Rb$_{4}$Dy$_{3}$ScSe$_{8}$ (R$\bar{3}$m) was studied in r2SCAN+rVV10, where its E_above_hull equals 7 meV atom⁻¹ and its density equals 5.34 g/cm^3.
Within SevenNet-0 (machine-learned potential), CaScCu$_{2}$Pb$_{2}$ (P$\bar{3}$m1) is found to have a wavenumber of the lowest-lying optical phonon at the Brillouin zone centre (negative if imaginary) of 49.61 1/cm.
Within MACE-MPA-0 (machine-learned potential), MnOsSi4 (P4/mmm) is found to have a wavenumber of the lowest-lying optical phonon at the Brillouin zone centre (negative if imaginary) of 86.55 1/cm.
Within r2SCAN+rVV10, a-SiB$_{0.234}$C$_{0.065}$ (2.479 g/cc) (remark: a learned potential made the glass; this method failed its lab check; its conductivities tend to be low) is found to have a κ$_{AF}$(100 K) of 0.435 W m-1 K-1, a κ$_{AF}$(150 K) of 0.583 W m-1 K-1, a κ$_{AF}$(200 K) of 0.669 W m-1 K-1, a κ$_{AF}$(250 K) of 0.721 W m-1 K-1, a κ$_{AF}$(400 K) of 0.790 W m-1 K-1 and a κ$_{AF}$(500 K) of 0.809 W m-1 K-1.
Within r2SCAN, Y$_{5}$Mg$_{4}$Al$_{4}$ (I4/m) is found to have a shortest Mg–Al bond length of 2.84 angstrom and a shortest Y–Al bond length of 3.10 angstrom.
ScGe$_{3}$O$_{6}$H$_{3}$ (R3m) was studied in r2SCAN, where its lattice parameter along the a axis equals 11.32 angstrom, its unit-cell parameter c equals 4.952 angstrom, its density equals 3.280 g/cm^3 and its mean nearest-neighbour (NN) spacing equals 1.405 angstrom.
Pt$_{12}$AgZn$_{3}$ (P4/mmm) was studied in r2SCAN, where its average partial charge on platinum by Bader partitioning equals -0.23 e, its average partial charge on silver by Bader partitioning equals 0.35 e and its average partial charge on zinc by Bader partitioning equals 0.82 e.
Within r2SCAN, Ti$_{2}$NbIr (P4$_{2}$/mmc) is found to have a spectral extent of optical hyperbolicity of 0.00 eV and a mean imaginary part of the interband dielectric function from 800 to 2500 nm of 50.
Within RPBE, the Li$_{2}$InBi(111) surface (Fm$\bar{3}$m) is found to have a RPBE adsorption energy of H of 0.46 eV, an adsorption energy of OH calculated with the RPBE functional of -0.85 eV and a ΔE_H* − ΔE_OH* from RPBE of 1.31 eV.
HfNb$_{3}$Mo$_{2}$ (P4/mmm) was studied in r2SCAN, where its imaginary part of the interband dielectric function at 3 eV equals 19 and its imaginary part of the interband dielectric function at 5 eV equals 18.
YPd6Zn (P4/mmm) was studied in r2SCAN, where its B$_{0}$ equals 149 GPa.
SrAu2F8 (I422) was studied in r2SCAN, where its C$_{11}$ equals 40.5 GPa, its C$_{12}$ equals 25.8 GPa, its C$_{13}$ equals 26.3 GPa, its C$_{33}$ equals 55.5 GPa, its C$_{44}$ equals 15.7 GPa and its C$_{66}$ equals 16.8 GPa.